DFT results

[PBEsol+U] rhombohedral magnesium vanadium oxide (MgVO₂) (space group R-3m, rhombohedral): strongest infrared line = 439 cm-1, strongest infrared line's intensity = 1377 km/mol, total infrared intensity = 2232 km/mol, highest polar longitudinal frequency = 665 cm-1